Computed values

Mg2CdTe3 (Cc) by HSEsol -> unit cell volume (Z = 4) 800.4 Å³
K2PaU2S6 (C2/m) by r2SCAN+rVV10 -> unit cell volume (22 atoms) 636.2 Å³
Pb9Sb8S21 (C2/c) by PBEsol -> unit cell volume 3778 Å³, number of formula units Z 4
BaRuO3 (P63/mmc) by r2SCAN -> unit cell volume (10 atoms) 144.9 Å³
TiTa3C4 (C2/m) by MACE-MPA-0 (machine-learned potential) -> unit cell volume 174.7 Å³, number of formula units Z 2
InGaAl2S6 (Pm) by MACE-MPA-0 (machine-learned potential) -> unit cell volume (10 atoms) 243.7 Å³
Ir2Co3 (C2/m) by SevenNet-0 (machine-learned potential) -> unit cell volume (10 atoms) 124.7 Å³, volume per atom 12.47 Å³
ThB2 (P6/mmm) by r2SCAN -> unit cell volume 40.83 Å³, number of formula units Z 1, volume per atom 13.61 Å³
TaW2Mo2C5 (P3m1) by MACE-MPA-0 (machine-learned potential) -> unit cell volume 105.2 Å³, number of formula units Z 1
Ti2Pt3 (Cmcm) by MEAM (force field) -> unit cell volume (Z = 4) 311.9 Å³
Mo2C (P-3m1) by rev-vdW-DF2 -> unit cell volume 37.42 Å³, number of formula units Z 1
AuB3 (P-6m2) by PET-OMat-S (machine-learned potential) -> unit cell volume 38.20 Å³, number of formula units Z 1, volume per atom 9.550 Å³